{"compound": "ZnInAsTe", "space_group": "R3m", "method": "r2SCAN", "work of adhesion to Ag(111) by r2SCAN [J/m²]": 0.64, "wetting ratio with Ag(111) by r2SCAN": 0.35}